Within PBEsol, monoclinic MgN4Si2Zn (space group Pc) is found to have a unit-cell volume of 167.2 Å³, a number of formula units Z of 2 and a volume per atom of 10.45 Å³.

Within r²SCAN+U, orthorhombic LiMnO4Pb (space group Imma) is found to have a unit cell volume (28 atoms) of 348.6 Å³ and a volume per atom of 12.45 Å³.

rhombohedral NSnTi2 (space group R-3m) was studied in LDA, where its unit-cell volume (hexagonal axes, Z = 3) equals 167.6 Å³ and its volume per atom equals 13.97 Å³.

Within PET-MAD-S 1.6 (machine-learned potential), orthorhombic ordered Cs0.5Rb0.5LiHgS2 (space group Cmm2) is found to have a unit cell volume (20 atoms) of 539.1 Å³.

Within MACE-MPA-0+D3(BJ) (machine-learned potential), monoclinic Hf5N6O3Zr (space group Cm) is found to have a unit-cell volume (Z = 2) of 353.9 Å³.

tetragonal Ag4FeHf5 (space group P4/mmm) was studied in MACE-MPA-0 (machine-learned potential), where its volume of the unit cell (Z = 1) equals 188.6 Å³.

Within PET-MAD-S 1.6 (machine-learned potential), hexagonal In3RuY2 (space group P63/mmc) is found to have a unit cell volume of 267.7 Å³ and a number of atoms in the cell of 12.

tetragonal GaRu3 (space group I4/mmm) was studied in LDA, where its unit cell volume (Z = 2) equals 106.0 Å³.

hexagonal N2ScTa (space group P63/mmc) was studied in r2SCAN, where its conventional cell volume equals 85.92 Å³ and its number of formula units Z equals 2.

monoclinic O5SnW (space group P21/c) was studied in r²SCAN+rVV10, where its volume of the unit cell equals 331.8 Å³ and its number of atoms in the cell equals 28.

rhombohedral Au9Cd3Pb2Sn (space group R3) was studied in MACE-MPA-0 (machine-learned potential), where its volume of the conventional unit cell (hexagonal axes) equals 1024 Å³ and its number of atoms in the cell equals 45.

Within PBE, ZrMn6Ga2Sn4 (space group P6/mmm) is found to have a unit cell volume of 216.8 Å³ and a number of atoms in the cell of 13.

orthorhombic BiNi6SbSn2 (space group Pmm2) was studied in PBE, where its unit cell volume equals 162.6 Å³ and its number of atoms in the cell equals 10.

ZrNbN2 (space group P3m1) was studied in PBE, where its unit cell volume (12 atoms) equals 137.0 Å³.

Within BEEF-vdW, orthorhombic IrRu (space group Pmma) is found to have a unit cell volume of 57.02 Å³ and a number of atoms in the cell of 4.

Within HSE06, rhombohedral Cl6CrMg (space group R-3) is found to have a volume of the conventional unit cell (hexagonal axes) of 519.8 Å³, a number of formula units Z of 3 and a volume per atom of 21.66 Å³.

Within PET-OMat-S (machine-learned potential), alpha-Ti is found to have a unit cell volume (2 atoms) of 34.66 Å³.

tetragonal Co7Pb (space group I4/mmm) was studied in r2SCAN (remark: doubtful), where its volume of the unit cell (Z = 2) equals 199.7 Å³.

tetragonal Ba2CrNbOS5 (space group I4mm) was studied in r2SCAN (remark: not the ground state), where its cell volume V equals 421.1 Å³ and its number of formula units Z equals 2.

orthorhombic IrO4Rh (space group Cmmm) was studied in r2SCAN, where its unit cell volume (Z = 2) equals 126.0 Å³.

orthorhombic CoNi2Ru2 (space group Immm) was studied in PET-OMat-S (machine-learned potential), where its unit cell volume (10 atoms) equals 119.5 Å³ and its volume per atom equals 11.95 Å³.

Within r2SCAN, hexagonal B6Sc2Ti (space group P6/mmm) is found to have a cell volume V (9 atoms) of 85.54 Å³.

tetragonal Co2FeRuS5 (space group I-4) was studied in r²SCAN+rVV10, where its unit cell volume equals 2265 Å³ and its number of formula units Z equals 16.

Within PBE, monoclinic NbO5Ta (space group Cm) is found to have a unit cell volume (14 atoms) of 198.8 Å³.